DFT results

1. Sc3Mn2Co7 (space group R-3m): r2SCAN bulk modulus B 136 GPa
2. NaBaScCl6 (space group P-31c): r2SCAN+rVV10 ΔHf -2.57 eV atom⁻¹
3. rutile tin dioxide, F(O): DD-RSH-CAM (remark: further charges may be stable) charge-state transition level (1+/0) referenced to the VBM 4.11 eV, charge-state transition level (1+/0) under the CBM 0.03 eV
4. Ga2S3 (gallium(III) sulfide) (space group Imm2), V(S), Wyckoff position 2a (0, 0, 0.24): r2SCAN with HSE06 band edges 0–0 transition energy for hole capture starting from charge state -1 2.05 eV, E_rel (h⁺ capture at q = -1) 0.59 eV, mean phonon energy ħω for hole capture at q = -1 28 meV, lower bound to the Huang-Rhys S factor for hole capture at a centre in charge state -1 21.3, classical hole capture barrier from the configuration coordinate diagram (initial charge -1) 0.91 eV, vertical emission energy for radiative hole capture by the -1 state 1.46 eV
5. Ba2Ga5Sn3 (space group P-4m2): r2SCAN plasma energy ħω_p 4.74 eV, square root of the mean-square Fermi velocity 8.81 ×10⁵ m/s, ρ·λ 21.4 ×10⁻¹⁶ Ω m², smallest principal plasma frequency 1.30 eV, maximum Drude plasma frequency 5.73 eV, ρ0λ along the best axis 14.9 ×10⁻¹⁶ Ω m²
6. TiWN (space group P31m): HSEsol calculated band gap Eg 0.00 eV
7. BaY2Si3O10 (space group P2_1/m), free carriers (electrons): r2SCAN + spin-orbit coupling S at carrier concentration 1e+18 cm⁻³ and T = 300 K -398 μV/K, S at carrier concentration 1e+19 cm⁻³ and T = 300 K -208 μV/K, S at carrier concentration 1e+20 cm⁻³ and T = 300 K -69 μV/K
8. Ti3CoRh2 (space group P4/mmm): BEEF-vdW V/N 14.5 Å^3/atom
9. ScCoSi (space group Pnma): r2SCAN pressure shift rate of the highest-frequency vibrational mode 4.7 cm-1/GPa, −d ln ω_max/d ln V 1.44, lowest mode gamma of vibrations at 50 cm-1 or higher 0.5, B 125 GPa
10. Ti3B4 (space group Immm), Ti 2p, reference: titanium, in space group 194: r2SCAN EB referred to the Fermi level 453.53 eV, core-level ΔEb -0.27 eV, ΔBE (initial-state contribution) -0.57 eV, final-state contribution to the core-level shift 0.29 eV
11. AgCN (silver cyanide) (space group P6mm): PET-OMAD-S+D3(BJ) (machine-learned potential) (remark: doubtful: it relaxed to a cell whose proportions differ from the given one's by over 8%) minimum optical phonon frequency ω_min at the Γ point (imaginary modes negative) 131.4 cm-1
12. ScCrPt6 (space group P4/mmm): r2SCAN plasma energy ħω_p 3.58 eV, square root of the mean-square Fermi velocity 2.74 ×10⁵ m/s, ρ·λ 12.2 ×10⁻¹⁶ Ω m², smallest principal plasma frequency 2.77 eV, maximum Drude plasma frequency 3.93 eV, ρ0λ along the best axis 10.2 ×10⁻¹⁶ Ω m²
13. Y4PdTeSe2 (space group P2/m): r2SCAN+rVV10 ε1 at 633 nm 1.7, dielectric loss factor ε″ at 633 nm wavelength 7.0
14. rhombohedral alite (tricalcium silicate), neutral V(O), 3a position, fractional coordinates 0, 0, 0.16, oxygen-rich environment: r2SCAN (remark: Another defect let the crystal relax to a form that is 6 meV per atom lower, so the crystal is unstable at 0 K, and these numbers are for the undistorted form) formation energy without structural relaxation 6.26 eV, variation of the total magnetic moment 0.0 μ_B
15. Ca4Ta2O9 (space group P2_1/c): r2SCAN+U, scaled to measurement r²SCAN+U emission energy Eem of Mn²⁺ 1.84 eV
16. CsMnZrF7 (space group Cmcm): r2SCAN+U shifted to the HSE06 gap refractive index in the long-wavelength limit 1.53, optical dielectric constant 2.34, refractive index at 589 nm 1.54, optical birefringence (λ → ∞) 0.010, 589 nm birefringence 0.010, Abbe number 75
17. La3Mg2Ga (space group P-3m1): PBEsol bulk modulus B 42 GPa
18. Ba2AuAt (space group R-3m): r2SCAN+rVV10 N(EF) 0.25 per eV per atom
19. GaSe2 (space group P-1): r2SCAN+rVV10 electron occupation of the 4s subshell per gallium atom 1.1, normalized first moment of the occupied Ga 4s projected density of states about the VBM -7.67 eV, electron occupation of the 4p subshell per gallium atom 1.7, electron occupation of the 4p subshell per selenium atom 4.3, normalized first moment of the occupied Se 4p projected density of states about the VBM -3.26 eV
20. teschemacherite (NH4HCO3): r2SCAN+rVV10 shifted to the HSE06 gap refractive index in the long-wavelength limit 1.52, optical dielectric constant 2.33, refractive index at 589 nm 1.54, optical birefringence (λ → ∞) 0.124, 589 nm birefringence 0.129, Abbe number 75 [expt.: refractive index = 1.5358 (at 589 nm, anisotropic crystal)]
21. In3SnO6 (space group R-3): r2SCAN phonon-limited resistivity along the most conductive direction at 300 K 16.75 μΩ·cm
22. famatinite (Cu3SbS4), uniaxial strain ∥ [100]: -2%: SevenNet-l3i5 (machine-learned potential) E(ε) − E(0) 0.750 meV per atom, axial stress under uniaxial loading (tensile positive) -0.581 GPa
23. Fe5O3F7 (space group C2): r2SCAN+U electron occupation of the 3d subshell per iron atom 5.8, normalized first moment of the occupied Fe 3d projected density of states about the VBM -5.62 eV, electron occupation of the 2p subshell per oxygen atom 5.2, normalized first moment of the occupied O 2p projected density of states about the VBM -3.67 eV, electron occupation of the 2p subshell per fluorine atom 5.7, normalized first moment of the occupied F 2p projected density of states about the VBM -5.86 eV
24. CuIn2PSe2 (space group I-4m2): r2SCAN+rVV10 convex hull distance ΔE_hull 12 meV per atom, atomisation energy per atom 3.53 eV atom⁻¹, density 5.41 g/cm³
25. HfFeSb (space group F-43m): r2SCAN electron occupation of the 5d subshell per hafnium atom 3.2, occupied Hf 5d band centre relative to EF -2.35 eV, electron occupation of the 3d subshell per iron atom 7.0, occupied Fe 3d band centre relative to EF -1.91 eV, electron occupation of the 5s subshell per antimony atom 1.5, occupied Sb 5s band centre relative to EF -10.50 eV
26. BaOs2As2 (space group I4/mmm), face: (0 0 1): r2SCAN Wulff-averaged surface energy 0.96 J/m^2, Wulff area ratio A_{hkl}/A_total for the dominant form 32 %, equilibrium morphology flatness 1.81, elongation of the equilibrium crystal shape 1, sphericity of the equilibrium crystal shape 0.90, energy of formation of a 5 nm nanocrystal -0.299 eV atom⁻¹
27. In4Sn3O12 (space group P1): r2SCAN barrier height for polarisation switching, upper bound 92.1 meV per atom, upper bound on the polar well depth 92.1 meV per atom, upper limit of the intrinsic coercive field 55.5 MV/cm, nonpolar reference energy per atom above the polar state 92.1 meV per atom
28. Ta3Fe (space group P21/m): r2SCAN Fe magnetic moment 0.56 μ_B
29. BaEr2CoO5 (space group Pnma): r2SCAN+U (remark: 4f levels left out) convex hull distance ΔE_hull 0.0 meV per atom, density 8.38 g/cm³, total moment (4f moments not included) 0.00 μB per formula unit
30. LaAuOS (space group Cmme): r2SCAN + spin-orbit coupling hole-band spin splitting 0.00 meV, linear-in-k valence-band spin-splitting parameter 0.00 eV Å, magnitude of the conduction-band spin splitting 0.00 meV, conduction-band spin-splitting coefficient α 0.00 eV Å
31. Rh3PtZn4 (space group P4/mmm): r2SCAN width of the hyperbolic frequency range 0.00 eV, mean interband ε″ (800–2500 nm) 22
32. Mo2N3 (space group Cm), (010) surface, 17.1 Å film: r2SCAN calculated band gap Eg 0.00 eV